DFT results

PET-OMat-S (machine-learned potential) predicts that CuAlNI (R3m) has a cell volume V (hexagonal axes) of 224.8 Å³ and a number of atoms in the cell of 12. MACE-MPA-0 (machine-learned potential) predicts that MnCoF2Cl2 (Cmmm) has a cell volume V (12 atoms) of 212.9 Å³. r2SCAN+U predicts that monoclinic U3Cs4Si4O17 (#8) has a cell volume V (Z = 2) of 1004 Å³. r2SCAN gives Ti2NiB2 (P4/mbm) a cell volume V (10 atoms) of 103.4 Å³ and a volume per atom of 10.34 Å³. SevenNet-0 (machine-learned potential) predicts that anhydrite (CaSO4) (Cmcm) has a cell volume V (24 atoms) of 317.0 Å³. r2SCAN gives cubic CoPtMnGe (#216) a cell volume V (Z = 4) of 219.7 Å³. PBEsol predicts that beta-Ga2O3 has a cell volume V (Z = 4) of 211.6 Å³. r2SCAN+rVV10 gives monoclinic InYTe2 (#12) a cell volume V of 551.2 Å³ and a number of atoms in the cell of 16. r2SCAN+SOC gives tetragonal SnInCuTe4 (#82) a cell volume V (Z = 2) of 471.3 Å³. GFN1-xTB (tight binding) predicts that zinc-blende AlP (F-43m) has a cell volume V (Z = 4) of 171.9 Å³. r2SCAN predicts that LiB (P63/mmc) has a cell volume V of 43.44 Å³ and a number of formula units Z of 2. r2SCAN gives cubic perovskite NaSbO3 a cell volume V (5 atoms) of 59.00 Å³. r2SCAN predicts that monoclinic ZrBi3CuNa2S8 (#12) has a cell volume V of 698.3 Å³ and a number of formula units Z of 2. Stillinger-Weber (force field) predicts that orthorhombic ordered Zn0.5Cd0.5S0.25Se0.25Te0.5 (#38) has a cell volume V of 435.0 Å³, a number of atoms in the cell of 16 and a volume per atom of 27.19 Å³. PBEsol predicts that monoclinic Sn6Ni3CoY (#8) has a cell volume V (22 atoms) of 414.0 Å³. r2SCAN, at 300 K with vibrations predicts that hexagonal La2O3 has a cell volume V of 83.35 Å³ and a number of atoms in the cell of 5.